Calculated properties

Co2NiFe3 in C2/m
functional: DFT-PBEsol
volume of the unit cell (12 atoms): 131.1 Å³
volume per atom: 10.93 Å³

AlBrHgS in Cm
functional: MACE-MPA-0 (machine-learned potential)
remark: doubtful: it relaxed to a cell whose proportions differ from the given one's by over 8%
volume of the unit cell: 261.6 Å³
number of formula units Z: 2

WMoN2 in P-6m2
functional: r²SCAN+D3(BJ)
volume of the unit cell: 40.24 Å³
number of atoms in the cell: 4

HfMoN3Zr in P-6m2
functional: r²SCAN+SOC
volume of the unit cell (12 atoms): 134.1 Å³
volume per atom: 11.17 Å³

Co2NiSi2Ti in P2_1/c
functional: DFT-PBEsol
volume of the unit cell: 283.4 Å³
number of formula units Z: 4

Be2S4SeZn3 in R3m
functional: DFT-PBEsol
volume of the unit cell (hexagonal axes, Z = 3): 532.9 Å³
volume per atom: 17.76 Å³

Br4InK2Rb in P2/m
functional: r²SCAN+rVV10
volume of the unit cell: 290.7 Å³
number of atoms in the cell: 8

Au2GeMoO6 in C222_1
functional: DFT (r2SCAN)
volume of the unit cell: 2230 Å³
number of formula units Z: 16
volume per atom: 13.94 Å³

Ag2As4Fe3Hf in P2_1/m
functional: r²SCAN+rVV10
volume of the unit cell: 676.8 Å³
number of formula units Z: 4

FK2O3Sb in I4mm
functional: DFT (r2SCAN)
volume of the unit cell: 210.0 Å³
number of atoms in the cell: 14
volume per atom: 15.00 Å³

Au2Cs2Sn in P4_2/mmc
functional: DFT (r2SCAN)
volume of the unit cell (20 atoms): 852.4 Å³

Li2PbS4Si in I-42m
functional: DFT (r2SCAN)
volume of the unit cell: 326.2 Å³
number of formula units Z: 2
volume per atom: 20.39 Å³

Ge3In2La4Pt in Immm
functional: DFT-PBE
volume of the unit cell: 1053 Å³
number of formula units Z: 4
volume per atom: 26.32 Å³

cobalt digermanide in I4/mcm
functional: DFT-PBEsol
volume of the unit cell: 162.5 Å³
number of atoms in the cell: 12

Ge3N8SiSnZr in Pm
functional: optB88-vdW
volume of the unit cell (Z = 1): 193.0 Å³

Lu2O7Zr2 in C2/m
functional: DFT-PBEsol
volume of the unit cell (Z = 2): 342.9 Å³

AsIn2P in Pmn2_1
functional: PET-OMAD-S (machine-learned potential)
volume of the unit cell: 214.2 Å³
number of formula units Z: 2

BiGaTeZn in R3m
functional: r²SCAN+rVV10
volume of the unit cell (hexagonal axes): 358.0 Å³
number of formula units Z: 3
volume per atom: 29.83 Å³

KO3Sn in P4mm
functional: DFT (r2SCAN)
volume of the unit cell: 82.58 Å³
number of atoms in the cell: 5

AsBi4BrSe3Te in Cm
functional: PBEsol+D3(BJ)
volume of the unit cell (Z = 2): 570.8 Å³
volume per atom: 28.54 Å³

CuFeNNi2 in P4/mmm
functional: DFT-PBEsol
volume of the unit cell: 50.81 Å³
number of formula units Z: 1
volume per atom: 10.16 Å³

As4CdGe2Zn in I-4
functional: PET-OMat-S (machine-learned potential)
volume of the unit cell: 399.3 Å³
number of formula units Z: 2

Ba3Cu2Se4Sr in P1
functional: DFT (r2SCAN)
volume of the unit cell: 2420 Å³
number of formula units Z: 8

Cu4InY in F-43m
functional: DFT (r2SCAN)
volume of the unit cell (24 atoms): 369.9 Å³

CmAs in Fm-3m
functional: DFT (r2SCAN)
volume of the unit cell: 209.5 Å³
number of atoms in the cell: 8
volume per atom: 26.19 Å³

CuSiSr in P-6m2
functional: AM05
volume of the unit cell: 66.30 Å³
number of formula units Z: 1

lithium orthoantimonate in P2/c
functional: DFT (r2SCAN)
volume of the unit cell: 150.2 Å³
number of atoms in the cell: 16
volume per atom: 9.390 Å³

Mo2ScW in P4/nmm
functional: DFT-PBEsol
volume of the unit cell: 137.0 Å³
number of formula units Z: 2

SnSiO3 in Cmcm
functional: rev-vdW-DF2
volume of the unit cell (Z = 4): 229.1 Å³
volume per atom: 11.46 Å³

Ag5CoO4 in Pmn2_1
functional: PBE+U
volume of the unit cell: 312.2 Å³
number of atoms in the cell: 20

IrW in I4_1/amd
functional: HISS
volume of the unit cell (8 atoms): 117.3 Å³

LiMn2Rh3 in P4/mmm
functional: DFT (r2SCAN)
volume of the unit cell: 79.24 Å³
number of formula units Z: 1